DFT results

Within DFT-r2SCAN, Sr2Cu2Ga3 (C2/m) is found to have a reflectivity for light of wavelength 450 nm of 50 %, a reflectivity for light of wavelength 550 nm of 58 %, a reflectivity for light of wavelength 633 nm of 57 % and a reflectivity for light of wavelength 650 nm of 57 %.
SrIn<sub>2</sub>Ge (P2<sub>1</sub>/m, No. 11) was studied in DFT-r2SCAN, where its reflectivity for light of wavelength 450 nm equals 54 %, its reflectivity for light of wavelength 550 nm equals 58 %, its reflectivity for light of wavelength 633 nm equals 60 % and its reflectivity for light of wavelength 650 nm equals 60 %.
LaNiZn<sub>2</sub>Ga (Imm2, No. 44) was studied in DFT-r2SCAN, where its reflectivity for light of wavelength 450 nm equals 58 %, its reflectivity for light of wavelength 550 nm equals 52 %, its reflectivity for light of wavelength 633 nm equals 58 % and its reflectivity for light of wavelength 650 nm equals 58 %.
Mg<sub>6</sub>PdCu (I4/mmm, No. 139) was studied in DFT-r2SCAN, where its reflectivity for light of wavelength 450 nm equals 81 %, its reflectivity for light of wavelength 550 nm equals 78 %, its reflectivity for light of wavelength 633 nm equals 78 % and its reflectivity for light of wavelength 650 nm equals 78 %.
Within DFT-r2SCAN, ordered V<sub>2</sub>In<sub>0.5</sub>Ga<sub>0.5</sub>C (P-6m2, No. 187) is found to have a reflectivity for light of wavelength 450 nm of 54 %, a reflectivity for light of wavelength 550 nm of 53 %, a reflectivity for light of wavelength 633 nm of 53 % and a reflectivity for light of wavelength 650 nm of 53 %.
Nb<sub>3</sub>AsS<sub>3</sub> (P6<sub>3</sub>/m, No. 176) was studied in DFT-r2SCAN, where its reflectivity for light of wavelength 450 nm equals 38 %, its reflectivity for light of wavelength 550 nm equals 41 %, its reflectivity for light of wavelength 633 nm equals 42 % and its reflectivity for light of wavelength 650 nm equals 41 %.
Within DFT-r2SCAN, LaPdSiN (P4/nmm, No. 129) is found to have a reflectivity for light of wavelength 450 nm of 25 %, a reflectivity for light of wavelength 550 nm of 29 %, a reflectivity for light of wavelength 633 nm of 28 % and a reflectivity for light of wavelength 650 nm of 28 %.
PaAs<sub>2</sub> (P4/nmm, No. 129) was studied in DFT-r2SCAN, where its reflectivity for light of wavelength 450 nm equals 52 %, its reflectivity for light of wavelength 550 nm equals 58 %, its reflectivity for light of wavelength 633 nm equals 53 % and its reflectivity for light of wavelength 650 nm equals 53 %.
Ba<sub>3</sub>Au<sub>4</sub>Sb<sub>2</sub> (C2/m, No. 12) was studied in r2SCAN+rVV10, where its reflectivity for light of wavelength 450 nm equals 42 %, its reflectivity for light of wavelength 550 nm equals 49 %, its reflectivity for light of wavelength 633 nm equals 43 % and its reflectivity for light of wavelength 650 nm equals 43 %.
Within DFT-r2SCAN, Nb<sub>6</sub>Mo<sub>5</sub>Ir (Immm, No. 71) is found to have a reflectivity for light of wavelength 450 nm of 56 %, a reflectivity for light of wavelength 550 nm of 60 %, a reflectivity for light of wavelength 633 nm of 65 % and a reflectivity for light of wavelength 650 nm of 65 %.
Ca2Ni3IrGa4 (P-4m2) was studied in DFT-r2SCAN, where its reflectivity for light of wavelength 450 nm equals 55 %, its reflectivity for light of wavelength 550 nm equals 64 %, its reflectivity for light of wavelength 633 nm equals 67 % and its reflectivity for light of wavelength 650 nm equals 68 %.
Within DFT-r2SCAN, NiRu<sub>4</sub>Ir<sub>5</sub> (P4/mmm, No. 123) is found to have a reflectivity for light of wavelength 450 nm of 74 %, a reflectivity for light of wavelength 550 nm of 74 %, a reflectivity for light of wavelength 633 nm of 74 % and a reflectivity for light of wavelength 650 nm of 74 %.
Ag<sub>2</sub>PTeSe<sub>4</sub> (P1, No. 1) was studied in r2SCAN+rVV10, where its reflectivity for light of wavelength 450 nm equals 37 %, its reflectivity for light of wavelength 550 nm equals 37 %, its reflectivity for light of wavelength 633 nm equals 37 % and its reflectivity for light of wavelength 650 nm equals 37 %.
Within DFT-r2SCAN, Ho<sub>3</sub>Pd<sub>2</sub>Ga<sub>9</sub> (Immm, No. 71) is found to have a reflectivity for light of wavelength 450 nm of 58 %, a reflectivity for light of wavelength 550 nm of 61 %, a reflectivity for light of wavelength 633 nm of 63 % and a reflectivity for light of wavelength 650 nm of 63 %.
Within DFT-r2SCAN, Zr<sub>5</sub>SnSi<sub>2</sub> (I4/mcm, No. 140) is found to have a reflectivity for light of wavelength 450 nm of 44 %, a reflectivity for light of wavelength 550 nm of 47 %, a reflectivity for light of wavelength 633 nm of 48 % and a reflectivity for light of wavelength 650 nm of 48 %.
Within DFT-r2SCAN, YGe<sub>3</sub> (Cmcm, No. 63) is found to have a reflectivity for light of wavelength 450 nm of 56 %, a reflectivity for light of wavelength 550 nm of 63 %, a reflectivity for light of wavelength 633 nm of 67 % and a reflectivity for light of wavelength 650 nm of 67 %.